DFT results

r²SCAN run on SrSb2O6 (P63/mcm), at 600 K finished: third- to second-order force ratio F3/F2 in percent at classical thermal displacements = 19, percent of heat-carrying phonon scattering due to four-phonon processes = 8, off-diagonal contribution to lattice thermal conductivity in percent = 7
HSE06 run on Zn2Sn3O8 (C2/m) finished: calculated bandgap energy = 3.28 eV
HSE06 run on Ga₃AlAs₂Sb₂ (Pmm2), +1.6% biaxial strain in the (100) plane, other dimensions held finished: min. optical phonon freq. at Γ (imag. as negative) = 55.98 cm⁻¹
r²SCAN run on Nd₂Mn₃Cu₉As₇ (neodymium manganese copper arsenide) (P-6) finished: abs. cross section per particle volume (small sphere in water, 400–700 nm) = 12 μm²/μm³, abs. cross section per particle volume (small sphere in water, 700–1350 nm) = 2.9 μm²/μm³
r2SCAN+D3(BJ) run on CH3SiNO (Pnma), on the lattice of CH3GeNO finished: calculated bandgap energy = 6.23 eV
r2SCAN+rVV10 run on CoIrTe4 (P2/m) finished: calculated bandgap energy = 0.00 eV
r²SCAN run on intermetallic LaSc₂Mg₃ (P4/mmm) finished: density ρ = 3.234 g/cm^3, average nearest-neighbor distance = 3.177 Å, unit cell dimension a = 3.564 Å, length of lattice vector c = 12.20 Å, avg. 1NN shell distance (Mg site) = 3.384 Å
r²SCAN run on MnCoAs2 (Pnnm) finished: manganese site moment = 3.42 μB, cobalt site moment = 1.20 μB, arsenic site moment = -0.15 μB
r2SCAN+rVV10 with HSE06 band edges run on cubic SrF₂(110)/monoclinic XeF₄(10-2) stack finished: barrier height for holes going from SrF₂ to XeF₄ = -1.17 eV, barrier height for electrons going from XeF₄ to SrF₂ = 3.26 eV
r²SCAN run on AgAu6Zn2 (C2/m) finished: ε1 at 633 nm = -16, Im(ε) at 633 nm = 4.6
HSE06 run on Ca₃PClBr₂ (P4/mmm), on the lattice of Ca3AsClBr2 finished: calculated minimum direct band gap = 2.673 eV, hole effective mass (harmonic mean over directions) = 0.471 m_0
r2SCAN+rVV10 run on hexagonal InN(11-20) on top of zinc-blende BeTe(110) finished: separation work = 0.92 J/m², shortest interatomic distance across the interface = 1.57 Å, interface dipole = 0.06 eV